Calculated properties

Si0.125Ge0.875/Si0.90625Ge0.09375 on Si(001)
functional: HSE06 + SOC
conduction-band offset (Si0.90625Ge0.09375 minus Si0.125Ge0.875): -0.306 eV
valence-band offset (Si0.125Ge0.875 minus Si0.90625Ge0.09375): 0.818 eV
calculated band gap E_g of Si0.125Ge0.875: 0.534 eV
calculated band gap E_g of Si0.90625Ge0.09375: 1.05 eV

CdSe0.0625Te0.9375/InAs0.125Sb0.875 on InAs0.125Sb0.875(110)
functional: HSE06 + SOC
remark: a layer has next to no gap; this method failed a lab check: barrier for electrons
conduction-band offset (InAs0.125Sb0.875 minus CdSe0.0625Te0.9375): -0.560 eV

lead titanate/calcium zirconate, (001) orientation, at the in-plane lattice constant of CaZrO3
functional: a dielectric-dependent hybrid + SOC
remark: this method failed a lab check: barrier for electrons
conduction-band offset (CaZrO3 minus PbTiO3): 2.281 eV

In0.25Ga0.75As0.4375P0.5625/AlAs0.3125P0.6875 on GaAs(001)
functional: HSE06 + SOC
conduction-band offset (AlAs0.3125P0.6875 minus In0.25Ga0.75As0.4375P0.5625): -0.268 eV
valence-band offset (In0.25Ga0.75As0.4375P0.5625 minus AlAs0.3125P0.6875): 0.550 eV
calculated band gap E_g of In0.25Ga0.75As0.4375P0.5625: 1.60 eV
calculated band gap E_g of AlAs0.3125P0.6875: 1.88 eV

Si1−xGex (x = 0.90625)/Si1−xGex (x = 0.15625), (001) orientation, at the in-plane lattice constant of Si0.375Ge0.625
functional: HSE06 + SOC
conduction-band offset (Si0.84375Ge0.15625 minus Si0.09375Ge0.90625): -0.590 eV
valence-band offset (Si0.09375Ge0.90625 minus Si0.84375Ge0.15625): 0.553 eV
calculated band gap E_g of Si0.09375Ge0.90625: 0.802 eV
calculated band gap E_g of Si0.84375Ge0.15625: 0.765 eV

InxGa1−xAs (x = 0.4375)/indium phosphide, (110) orientation, at the in-plane lattice constant of InP
functional: HSE06 + SOC
conduction-band offset (InP minus In0.4375Ga0.5625As): 0.324 eV
valence-band offset (In0.4375Ga0.5625As minus InP): 0.459 eV
calculated band gap E_g of In0.4375Ga0.5625As: 0.601 eV
calculated band gap E_g of InP: 1.38 eV

InxGa1−xAs (x = 0.25)/aluminum arsenide, (001) orientation, at the in-plane lattice constant of GaAs
functional: HSE06 + SOC
conduction-band offset (AlAs minus In0.25Ga0.75As): 0.345 eV
valence-band offset (In0.25Ga0.75As minus AlAs): 0.677 eV
calculated band gap E_g of In0.25Ga0.75As: 0.950 eV
calculated band gap E_g of AlAs: 1.97 eV

indium arsenide/In0.4375Ga0.5625As0.3125Sb0.6875, (001) orientation, at the in-plane lattice constant of InAs
functional: HSE06 + SOC
conduction-band offset (In0.4375Ga0.5625As0.3125Sb0.6875 minus InAs): 0.506 eV
valence-band offset (InAs minus In0.4375Ga0.5625As0.3125Sb0.6875): -0.536 eV
calculated band gap E_g of InAs: 0.300 eV
calculated band gap E_g of In0.4375Ga0.5625As0.3125Sb0.6875: 0.270 eV

InxGa1−xAs (x = 0.25)/gallium arsenide, (001) orientation, at the in-plane lattice constant of GaAs
functional: HSE06 + SOC
conduction-band offset (GaAs minus In0.25Ga0.75As): 0.242 eV
valence-band offset (In0.25Ga0.75As minus GaAs): 0.113 eV
calculated band gap E_g of In0.25Ga0.75As: 0.950 eV
calculated band gap E_g of GaAs: 1.304 eV

AlxGa1−xN (x = 0.625)/In0.0625Al0.6875Ga0.25N, (10−10) orientation, at the in-plane lattice constant of GaN
functional: HSE06 + SOC
conduction-band offset (In0.0625Al0.6875Ga0.25N minus Al0.625Ga0.375N): -0.124 eV
calculated band gap E_g of Al0.625Ga0.375N: 4.29 eV
calculated band gap E_g of In0.0625Al0.6875Ga0.25N: 4.09 eV

strontium titanate/strontium germanate, (001) orientation, at the in-plane lattice constant of La0.5Y0.5GaO3
functional: a dielectric-dependent hybrid + SOC
remark: this method failed a lab check: barrier for electrons
conduction-band offset (SrGeO3 minus SrTiO3): -1.31 eV

InxGa1−xSb (x = 0.8125)/In0.9375Al0.0625As0.25Sb0.75, (001) orientation, at the in-plane lattice constant of In0.8125Ga0.1875Sb
functional: HSE06 + SOC
remark: a layer has next to no gap
conduction-band offset (In0.9375Al0.0625As0.25Sb0.75 minus In0.8125Ga0.1875Sb): -0.164 eV
valence-band offset (In0.8125Ga0.1875Sb minus In0.9375Al0.0625As0.25Sb0.75): 0.085 eV
calculated band gap E_g of In0.8125Ga0.1875Sb: 0.087 eV
calculated band gap E_g of In0.9375Al0.0625As0.25Sb0.75: 0.007 eV

germanium/In0.0625Al0.9375As0.875P0.125, (110) orientation, at the in-plane lattice constant of GaAs
functional: HSE06 + SOC
remark: this method failed a lab check: barrier for electrons
conduction-band offset (In0.0625Al0.9375As0.875P0.125 minus Ge): 0.00222 eV

Ge1−xSnx (x = 0.125)/Si0.4375Ge0.46875Sn0.09375, (001) orientation, at the in-plane lattice constant of Ge0.9Sn0.1
functional: HSE06 + SOC
conduction-band offset (Si0.4375Ge0.46875Sn0.09375 minus Ge0.875Sn0.125): 0.00250 eV
valence-band offset (Ge0.875Sn0.125 minus Si0.4375Ge0.46875Sn0.09375): 0.309 eV
calculated band gap E_g of Ge0.875Sn0.125: 0.280 eV
calculated band gap E_g of Si0.4375Ge0.46875Sn0.09375: 0.592 eV

ZnxCd1−xSe (x = 0.125)/CdxMg1−xSe (x = 0.125), (001) orientation, at the in-plane lattice constant of Zn0.25Cd0.75Se
functional: HSE06 + SOC
conduction-band offset (Cd0.125Mg0.875Se minus Zn0.125Cd0.875Se): 0.988 eV
valence-band offset (Zn0.125Cd0.875Se minus Cd0.125Mg0.875Se): 0.696 eV
calculated band gap E_g of Zn0.125Cd0.875Se: 1.44 eV
calculated band gap E_g of Cd0.125Mg0.875Se: 3.12 eV

InP/In0.75Al0.25P0.9375Sb0.0625 on InP(001)
functional: HSE06 + SOC
conduction-band offset (In0.75Al0.25P0.9375Sb0.0625 minus InP): 0.251 eV
valence-band offset (InP minus In0.75Al0.25P0.9375Sb0.0625): -0.100 eV
calculated band gap E_g of InP: 1.384 eV
calculated band gap E_g of In0.75Al0.25P0.9375Sb0.0625: 1.535 eV

GaAs0.1875P0.8125/Al0.4375Ga0.5625P on Al0.4375Ga0.5625P(001)
functional: HSE06 + SOC
conduction-band offset (Al0.4375Ga0.5625P minus GaAs0.1875P0.8125): -0.247 eV
valence-band offset (GaAs0.1875P0.8125 minus Al0.4375Ga0.5625P): 0.414 eV
calculated band gap E_g of GaAs0.1875P0.8125: 2.07 eV
calculated band gap E_g of Al0.4375Ga0.5625P: 2.23 eV

aluminum arsenide/germanium, (110) orientation, at the in-plane lattice constant of Ge
functional: HSE06 + SOC
remark: this method failed a lab check: barrier for electrons
conduction-band offset (Ge minus AlAs): 0.007 eV
expt.: the interface of Ge with AlAs: conduction band offset 0.67 eV (in size, average, amorphous or crystalline Ge on AlAs and AlAs on Ge(100), photoemission)

GaAs0.125Sb0.875/CdSe on InAs(110)
functional: HSE06 + SOC
remark: this method failed a lab check: barrier for electrons
conduction-band offset (CdSe minus GaAs0.125Sb0.875): -0.493 eV

In0.25Al0.0625Ga0.6875Sb/In0.6875Al0.3125As0.5Sb0.5, (001) orientation, at the in-plane lattice constant of GaSb
functional: HSE06 + SOC
conduction-band offset (In0.6875Al0.3125As0.5Sb0.5 minus In0.25Al0.0625Ga0.6875Sb): -0.196 eV
valence-band offset (In0.25Al0.0625Ga0.6875Sb minus In0.6875Al0.3125As0.5Sb0.5): 0.386 eV
calculated band gap E_g of In0.25Al0.0625Ga0.6875Sb: 0.484 eV
calculated band gap E_g of In0.6875Al0.3125As0.5Sb0.5: 0.674 eV

Hg0.1875Mg0.8125S/Hg0.1875Zn0.8125Se on GaAs(001)
functional: HSE06 + SOC
conduction-band offset (Hg0.1875Zn0.8125Se minus Hg0.1875Mg0.8125S): -0.249 eV
valence-band offset (Hg0.1875Mg0.8125S minus Hg0.1875Zn0.8125Se): -1.287 eV
calculated band gap E_g of Hg0.1875Mg0.8125S: 3.195 eV
calculated band gap E_g of Hg0.1875Zn0.8125Se: 1.659 eV

barium titanate/potassium niobate, (001) orientation, at the in-plane lattice constant of Ba0.5Pb0.5Sn0.5Ti0.5O3
functional: a dielectric-dependent hybrid + SOC
remark: this method failed a lab check: barrier for electrons
conduction-band offset (KNbO3 minus BaTiO3): -0.340 eV

MgxZn1−xO (x = 0.125)/zinc oxide, (0001) orientation, at the in-plane lattice constant of GaN
functional: HSE06 + SOC
conduction-band offset (ZnO minus Mg0.125Zn0.875O): -0.162 eV
calculated band gap E_g of Mg0.125Zn0.875O: 2.728 eV
calculated band gap E_g of ZnO: 2.459 eV

Ca0.5Pb0.5ZrO3/PbZr0.25Ti0.75O3 on Ca0.5Pb0.5ZrO3(001)
functional: a dielectric-dependent hybrid + SOC
remark: this method failed a lab check: barrier for electrons
conduction-band offset (PbZr0.25Ti0.75O3 minus Ca0.5Pb0.5ZrO3): -1.887 eV

Zn0.9375Mg0.0625S0.3125Se0.6875/germanium, (110) orientation, at the in-plane lattice constant of GaAs
functional: HSE06 + SOC
remark: this method failed a lab check: barrier for electrons
conduction-band offset (Ge minus Zn0.9375Mg0.0625S0.3125Se0.6875): -0.040 eV

ZnS1−xSex (x = 0.5625)/GaP1−xSbx (x = 0.0625), (110) orientation, at the in-plane lattice constant of GaP0.9375Sb0.0625
functional: HSE06 + SOC
remark: this method failed a lab check: barrier for electrons
conduction-band offset (GaP0.9375Sb0.0625 minus ZnS0.4375Se0.5625): 0.104 eV

LaInxY1−xO3 (x = 0.5)/BaxPb1−xZrO3 (x = 0.5), (001) orientation, at the in-plane lattice constant of LaSc0.75Lu0.25O3
functional: a dielectric-dependent hybrid + SOC
remark: this method failed a lab check: barrier for electrons
conduction-band offset (Ba0.5Pb0.5ZrO3 minus LaIn0.5Y0.5O3): -1.62 eV

Si1−xGex (x = 0.78125)/silicon, (110) orientation, at the in-plane lattice constant of Si0.75Ge0.25
functional: HSE06 + SOC
conduction-band offset (Si minus Si0.21875Ge0.78125): -0.298 eV
valence-band offset (Si0.21875Ge0.78125 minus Si): 0.719 eV
calculated band gap E_g of Si0.21875Ge0.78125: 0.631 eV
calculated band gap E_g of Si: 1.052 eV

InxGa1−xAs (x = 0.375)/indium phosphide, (001) orientation, at the in-plane lattice constant of InP
functional: HSE06 + SOC
conduction-band offset (InP minus In0.375Ga0.625As): 0.299 eV
valence-band offset (In0.375Ga0.625As minus InP): 0.484 eV
calculated band gap E_g of In0.375Ga0.625As: 0.602 eV
calculated band gap E_g of InP: 1.384 eV

AlxGa1−xAs (x = 0.6875)/Al0.625Ga0.375As0.6875P0.3125, (001) orientation, at the in-plane lattice constant of AlAs0.6875P0.3125
functional: HSE06 + SOC
conduction-band offset (Al0.625Ga0.375As0.6875P0.3125 minus Al0.6875Ga0.3125As): -0.0253 eV
valence-band offset (Al0.6875Ga0.3125As minus Al0.625Ga0.375As0.6875P0.3125): 0.136 eV
calculated band gap E_g of Al0.6875Ga0.3125As: 1.88 eV
calculated band gap E_g of Al0.625Ga0.375As0.6875P0.3125: 1.99 eV

InxAl1−xAs (x = 0.8125)/InxGa1−xAs (x = 0.875), (001) orientation, at the in-plane lattice constant of InAs
functional: HSE06 + SOC
conduction-band offset (In0.875Ga0.125As minus In0.8125Al0.1875As): -0.244 eV
valence-band offset (In0.8125Al0.1875As minus In0.875Ga0.125As): -0.089 eV
calculated band gap E_g of In0.8125Al0.1875As: 0.589 eV
calculated band gap E_g of In0.875Ga0.125As: 0.256 eV

InxAl1−xP (x = 0.375)/Al0.9375Ga0.0625As0.625P0.375, (001) orientation, at the in-plane lattice constant of In0.125Ga0.875P
functional: HSE06 + SOC
conduction-band offset (Al0.9375Ga0.0625As0.625P0.375 minus In0.375Al0.625P): -0.039 eV
valence-band offset (In0.375Al0.625P minus Al0.9375Ga0.0625As0.625P0.375): -0.137 eV
calculated band gap E_g of In0.375Al0.625P: 2.041 eV
calculated band gap E_g of Al0.9375Ga0.0625As0.625P0.375: 1.866 eV